Within r2SCAN+rVV10, a tetragonal Hf$_{3}$Te$_{2}$(001)/rhombohedral Al$_{2}$O$_{3}$(11$\bar{2}$3) junction (remark: this method failed a lab check: work of separation) is found to have an ideal work of separation of 0.599 J m⁻².
AlMn$_{3}$Y$_{2}$ (R$\bar{3}$m, no. 166) was studied in r²SCAN, where its Fermi-level density of states equals 0.77 per eV per atom.
Within r²SCAN, rock-salt ScP (Fm-3m) is found to have an energy below which phonons contribute half of the electrical resistivity at 77 K of 25 meV.
ZnNa$_{2}$KF$_{5}$ (Immm, no. 71) was studied in r²SCAN, where its electron effective mass equals 0.55 mₑ.
Within r²SCAN, MoNb$_{4}$Ge$_{3}$ (I4/mcm, no. 140) is found to have an elastic stiffness constant C$_{11}$ of 368 GPa, an elastic stiffness constant C$_{12}$ of 141 GPa, an elastic stiffness constant C$_{13}$ of 109 GPa, an elastic stiffness constant C$_{33}$ of 354 GPa, an elastic stiffness constant C$_{44}$ of 89.1 GPa and an elastic stiffness constant C$_{66}$ of 114 GPa.
NiSi$_{2}$O$_{5}$ (Pbam, no. 55) was studied in r2SCAN+U, where its volume per atom equals 11.0 Å³/atom.
Within r2SCAN+rVV10, Ta$_{3}$Si$_{2}$ (P4/mbm, no. 127) is found to have a mass density of 12.82 g/cm^3, a decomposition energy ΔE$_{d}$ (compound minus competing phases) of 44 meV per atom, a cohesive energy E$_{c}$ of 7.55 eV atom⁻¹ and a D(E$_{F}$) of 0.57 per eV per atom.
Within HSE06, a native vanadium interstitial in V$_{2}$O$_{5}$ (Cc, no. 9) is found to have a transition level (5+/4+) above E$_{v}$ of 1.36 eV, a transition level (5+/4+) below E$_{c}$ of 1.62 eV, a transition level (4+/3+) above E$_{v}$ of 1.63 eV and a transition level (4+/3+) below E$_{c}$ of 1.35 eV.
Measurements on SiC (3C, F-43m) find a Debye temperature of 1200 K. Measurements on SiC (β, F-43m) find a zone-centre LO phonon of 970 cm⁻¹. 24R-SiC (R3m) was studied in r²SCAN, where its upper limit of the phonon spectrum equals 978 cm⁻¹, its zone-center wavenumber ν$_{LO}$ of the highest longitudinal mode equals 978 cm⁻¹, its ⟨ω$_{ph}$⟩ equals 602 cm⁻¹, its Debye temperature θ$_{D}$ from the average phonon frequency equals 1156 K, its widest gap in the phonon density of states equals 107 cm⁻¹ and its zero-point energy (ZPE) equals 112.0 meV per atom.
Rh$_{3}$YSi$_{2}$ (P6/mmm, no. 191) was studied in r²SCAN, where its plasma frequency ω$_{p}$ equals 4.94 eV, its rms Fermi velocity ⟨v_F²⟩^(1/2) equals 7.79 ×10⁵ m/s, its figure of merit ρ$_{0λ}$ equals 17.0 ×10⁻¹⁶ Ω m², its ω$_{p}$,min equals 2.83 eV, its maximum plasma energy ħω_p equals 7.56 eV and its resistivity–mean free path product along the best axis equals 8.03 ×10⁻¹⁶ Ω m².
Within r2SCAN+U, Ta$_{3}$PuRb$_{2}$O$_{12}$ (R$\bar{3}$m, no. 166) is found to have an average Bader volume of Rb of 30.1 Å3, an average Bader volume of Pu of 13.0 Å3, an average Bader volume of Ta of 9.0 Å3 and an average Bader volume of O of 15.7 Å3.
Bi$_{3}$PbMg$_{5}$Li$_{3}$ (R3m, no. 160) was studied in r2SCAN+rVV10 shifted to the HSE06 gap, where its calculated optical absorption onset relative to E$_{g}$ equals 0.37 eV, its energy at which direct absorption first reaches 10 per micrometre equals 1.89 eV, its direct absorption coefficient at 589 nm equals 28 per μm and its η$_{max}$ of an ideal 0.5 μm thick solar cell (direct transitions only) equals 17.2 %.